DFT results

r²SCAN-L gives Al$_3$Cu$_2$Y (P6/mmm, No. 191) a cell volume (Z = 1) of 98.00 Å³.

DFT (r2SCAN) gives GeSn (R-3m, No. 166) a cell volume (hexagonal axes) of 349.7 Å³ and a number of atoms in the cell of 12.

DFT (PBEsol) gives BiCu$_2$O$_4$ (I4$_1$/a, No. 88) a unit-cell volume (Z = 4) of 321.6 Å³.

DFT (r2SCAN) gives Ba$_4$Se$_3$Te (Pmmm, No. 47) a volume of the conventional unit cell of 308.4 Å³ and a number of atoms in the cell of 8.

LDA+SOC gives BaMgSr$_2$ (Fm-3m, No. 225) a unit cell volume of 634.9 Å³ and a number of formula units Z of 4.

PET-MAD-S 1.6 (machine-learned potential) predicts that Mg$_5$PtRh$_4$ (P4/mmm, No. 123) has a unit cell volume of 148.2 Å³ and a number of atoms in the cell of 10.

DFT-LDA predicts that K2Au3Tl (Pmma) has a unit cell volume (Z = 2) of 313.1 Å³.

DFT (PBEsol) predicts that CaInNSr (Cmcm, No. 63) has a cell volume V (16 atoms) of 376.8 Å³.

DFT (r2SCAN) predicts that CsTi6Ge4Si2Te6 (Fmmm) has a unit cell volume (76 atoms) of 2004 Å³.

SevenNet-l3i5 (machine-learned potential) gives ScPdCuGe2 (I-4m2) a unit cell volume (Z = 2) of 167.0 Å³.

DFT (PBEsol) gives La2Ti2O7 (C2/m) a cell volume V of 357.0 Å³ and a number of atoms in the cell of 22.

MACE-MPA-0+D3(BJ) (machine-learned potential) gives Al$_2$InSb$_3$ (Imm2, No. 44) a unit cell volume of 367.5 Å³ and a number of atoms in the cell of 12.

MACE-MPA-0 (machine-learned potential) predicts that tetragonal calcium titanate has a volume of the conventional unit cell (20 atoms) of 230.4 Å³.

DFT (r2SCAN) gives C$_2$ThU (R-3m, No. 166) a unit cell volume (hexagonal axes, Z = 3) of 202.6 Å³.

SevenNet-l3i5 (machine-learned potential) gives MgO$_6$Zn$_5$ (P3m1, No. 156) a unit cell volume of 148.6 Å³ and a number of atoms in the cell of 12.

PBE+U predicts that Cs2Mn2Pb2O7 (P-3m1) has a cell volume V (Z = 1) of 279.9 Å³.

DFT (r2SCAN) predicts that AgSc3S4Cl2 (C2/m) has a conventional cell volume (Z = 2) of 444.2 Å³ and a volume per atom of 22.21 Å³.

DFT (r2SCAN) predicts that Au$_3$Cu$_5$Zn$_3$ (Cm, No. 8) has a volume of the conventional unit cell (22 atoms) of 312.6 Å³.

r²SCAN+rVV10 predicts that Hf2AsTe2 (R-3m) has a unit cell volume (hexagonal axes) of 386.7 Å³, a number of atoms in the cell of 15 and a volume per atom of 25.78 Å³.

DFT (PBEsol) gives AgBaLiY (I4/mmm, No. 139) a unit cell volume (Z = 4) of 450.1 Å³.

DFT (r2SCAN) predicts that F$_5$Rb$_3$ (P4/mmm, No. 123) has a cell volume (8 atoms) of 170.5 Å³ and a volume per atom of 21.31 Å³.

DFT (PBEsol) predicts that AsGaIn$_3$N$_3$ (P3m1, No. 156) has a cell volume of 135.8 Å³ and a number of formula units Z of 1.

Tersoff (force field) predicts that SiO2 (C2/c) has a unit cell volume (Z = 8) of 383.7 Å³.

r²SCAN+D3(BJ) predicts that HfZr3O8 (Pmm2) has a unit-cell volume of 305.0 Å³ and a number of atoms in the cell of 24.

mBEEF gives CrN$_4$Ru$_3$Ta$_4$ (I4mm, No. 107) a volume of the unit cell (Z = 2) of 276.5 Å³.

DFT (PBEsol) predicts that AlCHfW (P-6m2, No. 187) has a unit-cell volume (8 atoms) of 115.6 Å³.

Stillinger-Weber (force field) predicts that SSeZn$_2$ (P6$_3$mc, No. 186) has a unit cell volume of 171.4 Å³ and a number of atoms in the cell of 8.

r²SCAN+U predicts that F$_6$FeMgNa (Imma, No. 74) has a unit cell volume of 539.6 Å³ and a number of formula units Z of 4.

PET-OMat-S+D3(BJ) (machine-learned potential) gives AlAs$_3$GaIn$_2$Sb (P1, No. 1) a unit cell volume of 215.8 Å³, a number of formula units Z of 1 and a volume per atom of 26.97 Å³.

DFT (PBE) predicts that PrNi2Si2 (I4/mmm) has a volume of the conventional unit cell of 160.7 Å³ and a number of formula units Z of 2.

hybrid DFT (HSE06) predicts that YNi3Si2 (P6/mmm) (remark: doubtful: the cells may be in different spin or electronic states, so their differences needn't come from the stated change) has a conventional cell volume of 82.42 Å³ and a number of atoms in the cell of 6.

DFT (r2SCAN) gives Ag$_4$Cu$_3$Ni$_2$ (C2/m, No. 12) a unit cell volume of 248.6 Å³, a number of atoms in the cell of 18 and a volume per atom of 13.81 Å³.